We ran DFT (PBEsol) on HfZr (space group P-6m2, #187) and found that its unit cell volume is 44.03 Å³ and its number of atoms in the cell is 2.